## Sb5TeY6 (C2/m, monoclinic)
r²SCAN results
conventional cell volume: 715.9 Å³
number of formula units Z: 2

## LaW2As5 (P-1)
r2SCAN+rVV10 results
unit cell volume (16 atoms): 336.6 Å³

## C3H9Al3NO14P3 (Cc, monoclinic)
r2SCAN+rVV10 results
volume of the unit cell: 1365 Å³
number of formula units Z: 4
volume per atom: 10.34 Å³

## Sc5MgIn2 (P4/mmm)
r²SCAN results
unit-cell volume (Z = 1): 183.3 Å³

## AlMgRh2 (Fm-3m, cubic)
PBE results
cell volume: 226.4 Å³
number of atoms in the cell: 16

## C3GeSn2Zr2 (Cmm2, orthorhombic)
PET-MAD-S 1.6 (machine-learned potential) results
cell volume (Z = 2): 303.0 Å³
volume per atom: 18.94 Å³

## BaPb2Rh3 (P6/mmm, hexagonal)
AM05 results
unit cell volume: 128.8 Å³
number of atoms in the cell: 6

## CuNi (Cmmm, orthorhombic)
PBE results
volume of the conventional unit cell: 45.47 Å³
number of formula units Z: 2
volume per atom: 11.37 Å³

## MgNi3S4 (P-43m, cubic)
r2SCAN+rVV10 results
unit cell volume (Z = 1): 134.2 Å³
volume per atom: 16.78 Å³

## C16H11Cl2CuN3O2 (P-1)
r2SCAN+rVV10 results
unit cell volume: 739.9 Å³
number of atoms in the cell: 70

## MgP2W (P63/mmc, hexagonal)
r²SCAN results
unit cell volume (8 atoms): 129.6 Å³

## AsBrCrCu (R3m, rhombohedral)
PBE results
conventional cell volume (hexagonal axes, 12 atoms): 248.7 Å³

## Au2GeMnS4 (I-4, tetragonal)
r²SCAN results
cell volume V (Z = 2): 345.8 Å³

## Ga2MgRhSc4 (R-3m, rhombohedral)
r²SCAN results
unit cell volume (hexagonal axes): 455.3 Å³
number of atoms in the cell: 24

## MgSb2Te4 (C2/m, monoclinic)
r2SCAN+rVV10 results
cell volume (Z = 2): 456.4 Å³
volume per atom: 32.60 Å³

## Hf3OZn (Cmcm, orthorhombic)
r²SCAN results
cell volume V (20 atoms): 323.4 Å³
volume per atom: 16.17 Å³